Simulation summary

InGa$_2$AlAs$_4$ (Pmm2), +1.6% (100) biaxial strain by M08-HX → calculated lowest direct bandgap 3.479 eV
Na2SrCdF6 (P21/c) by DFT (r2SCAN) → Sr NQCC (absolute value) 57.2 MHz, highest-frequency Sr NQR line 8.88 MHz, V$_{zz}$ at the Cd nucleus -4.30 ×10²¹ V/m², η of the EFG at Cd 0.60
Mn$_3$TiO$_8$ (P6$_3$mc) by r2SCAN+U (remark: without LO-TO splitting) → ω$_{max}$(Γ) 789 cm-1
SrNiZnGe$_2$ (I$\bar{4}$m2) by DFT (r2SCAN) → average QTAIM charge of Sr 1.36 e, average QTAIM charge of Ni -0.26 e, average QTAIM charge of Zn 0.15 e, average QTAIM charge of Ge -0.63 e
Ag$_2$CdSiTeSe$_3$ (Cm), N substitutional on Te, defect formation energy minimized over growth conditions by r2SCAN+rVV10 with HSE06 band edges → midgap formation energy 2.85 eV
CuBe$_2$AlO$_4$ (P$\bar{3}$m1) by r2SCAN+U → heat of formation -2.71 eV per atom
Sc$_3$Ir$_2$Co (P$\bar{3}$m1) by DFT-PBEsol → C$_{13}$ 110.3 GPa, C$_{33}$ 268.3 GPa, C$_{44}$ 63.31 GPa, maximum spin magnetic moment on a single atom 0.465 μ_B, Poisson's ratio (Hill) 0.316, polycrystalline longitudinal elastic wave velocity v$_l$ 5.005 km/s
Cu$_3$SnBr$_2$F$_6$ (C2/m) by DFT (r2SCAN) → NN Cu–F separation 1.95 Å, NN Sn–F separation 1.95 Å, NN Cu–Br separation 2.29 Å
CuHgSBr (Pmma) by r2SCAN+SOC → spin splitting of the valence band 0.00 meV, valence-band spin-splitting coefficient α 0.00 eV Å, conduction-band spin splitting 0.00 meV, spin-splitting parameter α of the conduction band 0.00 eV Å
monoclinic HfO2 (P21/c), S on O's site next to interstitial Cu by hybrid DFT (HSE06) (remark: a level of S_O–Cu_i may be missing) → E$_{bind}$ (positive means attraction) for E$_F$ = E$_v$ + E$_g$/2 0.79 eV, E$_{bind}$ (positive means attraction) for n-type limit, E$_F$ = E$_c$ 0.85 eV, E$_{bind}$ (positive means attraction) for neutral defects 0.81 eV
NiGeF6 (R-3), at 300 K by r2SCAN+U → phonon thermal conductivity (κ$_{ph}$) 9.0 W/(m·K), lattice thermal conductivity κ$_{pure}$ of isotopically pure material 9.0 W/(m·K), κ$_L$ at 100 nm grain size 6.4 W/(m·K), phonon thermal diffusivity 3.1 mm²/s, isochoric volumetric heat capacity 2.87 MJ/(m³ K), anharmonic phonon linewidth as a percentage of phonon frequency (weighted by heat capacity) 2.0
Si5GeSn4 (Imm2), neutral Sn-on-Si antisite (site 5 of 5), 30-atom cell, from the pure elements by hybrid DFT (HSE06) (remark: doubtful: it includes the strain energy of another functional's geometry) → defect formation enthalpy ΔH$_f$ -0.05 eV
Co$_3$Ga$_4$(01$\bar{1}$2) slab (R$\bar{3}$m), terminated by 2 Ga over 2 Co by DFT (r2SCAN) → vacuum work function 4.68 eV
FrCsAgGaCl$_6$ (F$\bar{4}$3m) by PET-MAD-S 1.6 (machine-learned potential) → Hill-averaged shear modulus G$_H$ 16.17 GPa, polycrystalline Young's modulus (Hill) 41.57 GPa, C$_{11}$ 52.17 GPa, C$_{12}$ 22.39 GPa, C$_{44}$ 17.08 GPa, Poisson's ratio (Hill) 0.286
La$_2$CuZn$_3$Ge$_4$ (P$\bar{4}$m2) by DFT (r2SCAN) → shear modulus μ 43.8 GPa, elastic modulus (E) 112 GPa, transverse contraction ratio 0.28, calculated density 7.11 g/cm3, hydrostatic bulk modulus 84.8 GPa, A^U 0.21
SrAu$_2$SnGe (P4/nmm) by DFT (r2SCAN) → average QTAIM charge of Sr 1.45 e, average QTAIM charge of Au -0.90 e, average QTAIM charge of Sn 0.24 e, average QTAIM charge of Ge 0.11 e